Computed values

1. C12H10Co2O11S2 (C2/c, monoclinic): r2SCAN+rVV10 gap slope with pressure -74.1 meV/GPa, theoretical gap slope with log volume 2.12 eV, theoretical least direct gap slope with log volume 2.08 eV, log moment slope with log volume -0.01, hydrostatic bulk modulus 28.6 GPa
2. P-copper tungsten sulfide: r2SCAN+rVV10 gap slope with pressure -85.5 meV/GPa, theoretical gap slope with log volume 1.97 eV, theoretical least direct gap slope with log volume 0.92 eV, hydrostatic bulk modulus 23.0 GPa
3. yellow-phase RbSnI3 (Pnma): r2SCAN+rVV10 gap slope with pressure -59.6 meV/GPa, theoretical gap slope with log volume 1.00 eV, theoretical least direct gap slope with log volume 0.98 eV, hydrostatic bulk modulus 16.8 GPa
4. HfCoAs (F-43m, cubic): r²SCAN gap slope with pressure 5.2 meV/GPa, theoretical gap slope with log volume -0.88 eV, theoretical least direct gap slope with log volume -4.59 eV, hydrostatic bulk modulus 171 GPa
5. vanadium(V) fluoride (P212121, orthorhombic): r2SCAN+rVV10 gap slope with pressure 30.4 meV/GPa, theoretical gap slope with log volume -0.47 eV, theoretical least direct gap slope with log volume -0.48 eV, hydrostatic bulk modulus 15.3 GPa
6. AgIn(BF4)2 (P-3, trigonal): r²SCAN gap slope with pressure -137 meV/GPa, theoretical gap slope with log volume 1.63 eV, theoretical least direct gap slope with log volume 1.47 eV, hydrostatic bulk modulus 11.8 GPa
7. Ba2La2ZnW2O12 (R-3, rhombohedral): r²SCAN gap slope with pressure -1.6 meV/GPa, theoretical gap slope with log volume 0.18 eV, theoretical least direct gap slope with log volume 0.21 eV, hydrostatic bulk modulus 112 GPa
8. MgZrNi2Bi2 (I-42d): r²SCAN gap slope with pressure 1.9 meV/GPa, theoretical gap slope with log volume -0.18 eV, theoretical least direct gap slope with log volume 0.29 eV, hydrostatic bulk modulus 97.7 GPa